Crystal  Space group  System  Functional  Remark  Result
MnRe3Al2  Amm2  -  PBEsol+DMFT  -  Sommerfeld coefficient γ 10.362 mJ/(mol K²)
CaZrV2O8  I-4m2  -  r2SCAN meta-GGA  -  C_v(50 K) 26 J/(mol K); C_v(100 K) 91 J/(mol K); C_v(200 K) 176 J/(mol K); C_v(298 K) 220 J/(mol K); C_v(600 K) 271 J/(mol K); C_v(1000 K) 288 J/(mol K)
La2Ag3Au  Pmm2  -  r2SCAN meta-GGA  -  distance to the convex hull 26 meV/atom; E_coh 3.77 eV/atom; total DOS at the Fermi energy 0.76 per eV per atom; band value of the electronic specific heat coefficient 10.68 mJ/(mol K²); ρ_calc 8.97 g/cm3; formation energy with SOC -0.467 eV/atom
delafossite CuRhO2  R-3m  -  r2SCAN meta-GGA  -  C_v(50 K) 14.0 J/(mol K); C_v(100 K) 31.2 J/(mol K); C_v(200 K) 58.0 J/(mol K); C_v(298 K) 74.4 J/(mol K); C_v(600 K) 92.0 J/(mol K); C_v(1000 K) 96.8 J/(mol K)
U3Np2P2  C2/m  -  r2SCAN meta-GGA  -  distance to the convex hull 212 meV/atom; E_coh 5.20 eV/atom; total DOS at the Fermi energy 0.81 per eV per atom; band value of the electronic specific heat coefficient 13.44 mJ/(mol K²); ρ_calc 15.03 g/cm3; formation energy with SOC -0.629 eV/atom
Y2Mn2O5  P-3m1  -  PET-OMat, harmonic, at constant volume, on a structure that the potential relaxed and DFT didn't  -  lattice specific heat C_v at 298 K (harmonic phonons, ML potential) 188.1 J/(mol K)
VNiRuGa  F-43m  -  r2SCAN meta-GGA  -  distance to the convex hull 52 meV/atom; E_coh 5.00 eV/atom; total DOS at the Fermi energy 0.16 per eV per atom; band value of the electronic specific heat coefficient 1.48 mJ/(mol K²); ρ_calc 9.08 g/cm3
copper disulfide (CuS2)  C2/m  -  r²SCAN+rVV10, harmonic  -  first phonon band gap edge ratio from r2SCAN (upper/lower, 1 when there is no gap) 1.7; r2SCAN-calculated energy of zero-point motion 38.8 meV/atom; vibrational entropy S_vib at 298 K (r2SCAN) 90.9 J/(mol K)
Ta2Co  I4/mcm  -  PBEsol+DMFT  -  Sommerfeld coefficient γ 6.021 mJ/(mol K²)
Ni5Cu2Zn2  P-1  -  r2SCAN meta-GGA  -  distance to the convex hull 65 meV/atom; E_coh 3.83 eV/atom; total DOS at the Fermi energy 0.87 per eV per atom; band value of the electronic specific heat coefficient 18.54 mJ/(mol K²); ρ_calc 9.12 g/cm3
Al2Se2S  C2/m  -  r²SCAN+rVV10  -  C_v(50 K) 28.5 J/(mol K); C_v(100 K) 63.0 J/(mol K); C_v(200 K) 98.0 J/(mol K); C_v(298 K) 111.0 J/(mol K); C_v(600 K) 121.0 J/(mol K); C_v(1000 K) 123.5 J/(mol K)
a-SiO2-MgO (29 mol% MgO, balance SiO2)  -  -  r²SCAN+rVV10  a learned potential made the glass  phonon entropy at 300 K 1.76 k_B per atom; zero-point energy 97.4 meV/atom
SrZn2InGa  Imm2  -  r2SCAN meta-GGA  -  distance to the convex hull 40 meV/atom; E_coh 2.38 eV/atom; total DOS at the Fermi energy 0.32 per eV per atom; band value of the electronic specific heat coefficient 3.75 mJ/(mol K²); ρ_calc 6.12 g/cm3
Cu2S3  R-3m  -  PBEsol+DMFT  -  Sommerfeld coefficient γ 7.265 mJ/(mol K²)
Cs3(B12H12)Br  R-3m  -  r2SCAN meta-GGA  -  50 K vibrational entropy 84 J/(mol K); 100 K vibrational entropy 168 J/(mol K); 200 K vibrational entropy 280 J/(mol K); 298 K vibrational entropy 378 J/(mol K); 600 K vibrational entropy 655 J/(mol K); 1000 K vibrational entropy 930 J/(mol K)
Hf3NiIr2Zn2Al  Amm2  -  r2SCAN meta-GGA  -  distance to the convex hull 38 meV/atom; E_coh 5.68 eV/atom; total DOS at the Fermi energy 0.53 per eV per atom; band value of the electronic specific heat coefficient 11.16 mJ/(mol K²); ρ_calc 12.94 g/cm3; formation energy with SOC -0.739 eV/atom
FeB-type LaCu  -  -  r2SCAN meta-GGA  -  50 K vibrational entropy 16.6 J/(mol K); 100 K vibrational entropy 41.2 J/(mol K); 200 K vibrational entropy 72.6 J/(mol K); 298 K vibrational entropy 92.0 J/(mol K); 600 K vibrational entropy 126.4 J/(mol K); 1000 K vibrational entropy 151.8 J/(mol K)
Ba2SiO2S2  P2_1/m  -  r2SCAN meta-GGA  -  C_v(50 K) 45.5 J/(mol K); C_v(100 K) 88.2 J/(mol K); C_v(200 K) 127.4 J/(mol K); C_v(298 K) 144.9 J/(mol K); C_v(600 K) 164.5 J/(mol K); C_v(1000 K) 170.8 J/(mol K)
PdCu2Zn8  Imm2  -  r2SCAN meta-GGA  -  distance to the convex hull 77 meV/atom; E_coh 2.28 eV/atom; total DOS at the Fermi energy 0.26 per eV per atom; band value of the electronic specific heat coefficient 6.7 mJ/(mol K²); ρ_calc 8.26 g/cm3
Ag2ZnSiTe4  I-4  -  r²SCAN+rVV10, harmonic  -  first phonon band gap edge ratio from r2SCAN (upper/lower, 1 when there is no gap) 1.15; r2SCAN-calculated energy of zero-point motion 24.6 meV/atom; vibrational entropy S_vib at 298 K (r2SCAN) 345.6 J/(mol K)
BaSrMgP2  Cmc2_1  -  r²SCAN+rVV10  -  C_v(50 K) 35.5 J/(mol K); C_v(100 K) 76.0 J/(mol K); C_v(200 K) 107.5 J/(mol K); C_v(298 K) 116.5 J/(mol K); C_v(600 K) 122.5 J/(mol K); C_v(1000 K) 124.0 J/(mol K)
GaSnSe  R-3m  -  r²SCAN+rVV10  -  distance to the convex hull 189 meV/atom; E_coh 3.33 eV/atom; total DOS at the Fermi energy 0.20 per eV per atom; band value of the electronic specific heat coefficient 1.44 mJ/(mol K²); ρ_calc 5.26 g/cm3; formation energy with SOC -0.262 eV/atom
BaRu3Ge6  Cmcm  -  r2SCAN meta-GGA  -  distance to the convex hull 84 meV/atom; E_coh 4.76 eV/atom; total DOS at the Fermi energy 0.35 per eV per atom; band value of the electronic specific heat coefficient 8.2 mJ/(mol K²); ρ_calc 7.35 g/cm3
ZrTiMn2  Fm-3m  double counting: fixed, bands: pbesol, kelvin: 600  PBEsol+DMFT at 600 K with a fixed double counting  -  spectral weight on magnetic ions normalised to the total at the poorer edge of the DMFT energy gap, assigned 0 if there is no gap or a broad band sets it 0.00 %; electronic heat capacity coefficient by DMFT 33.2 mJ/(mol K²)